| crystal | symmetry | case | method | Cv (r2SCAN, harmonic, T = 298 K) [J/(mol K)] | lab value |
|---|---|---|---|---|---|
| Th6K7F31 | R3 | - | r2SCAN, harmonic, at constant volume | 986 | - |
| TlBaAg2Te4 | I4mm | - | r2SCAN+rVV10, harmonic, at constant volume | 196.8 | - |
| SiO2 (silicon dioxide) | I-42d | - | r2SCAN, harmonic, at constant volume | 44.1 | SiO2 (α-quartz, P3121): heat capacity 44 J/(mol K) (298 K) |
| ScZr5CuTe2 | Amm2 | element: Te | r2SCAN+rVV10, harmonic, at constant volume | 213.3 | - |
| eta-Zn3Ti3O | - | - | r2SCAN, harmonic, at constant volume | 155.4 | - |
| SnPb3Al2Zr8MgN4 | Pm | - | r2SCAN, harmonic, at constant volume | 420 | - |
| Ga5Ta2Ti2Sb3 | P2 | element: Sb | r2SCAN+rVV10, harmonic, at constant volume | 283 | - |
| GaSr3N3 | P6_3/m | - | r2SCAN, harmonic, at constant volume | 149.8 | - |
| HgCd3S4 | P-43m | - | r2SCAN+rVV10, harmonic, at constant volume | 185.6 | - |
| CdCu2GeTeSe3 | Cm | - | r2SCAN, harmonic, at constant volume | 191.2 | - |
| double perovskite barium magnesium tungstate (Ba2MgWO6) | Fm-3m | - | r2SCAN, harmonic, at constant volume | 199 | - |
| scheelite-type calcium molybdenum oxide (CaMoO4) | - | - | r2SCAN, harmonic, at constant volume | 112.2 | heat capacity 114.3 J/(mol K) (single crystal, 298 K) |
| Zr4HfO | C2/c | element: O | r2SCAN, harmonic, at constant volume | 136.8 | - |
| BeH2 | P42/mnm | - | r2SCAN, harmonic, at constant volume | 27.3 | - |
| PmAlO3 | Pnma | - | r2SCAN, harmonic, at constant volume | 91.5 | - |
| InBF4 (indium(I) tetrafluoroborate) | Pnma | - | r2SCAN+rVV10, harmonic, at constant volume | 109.8 | - |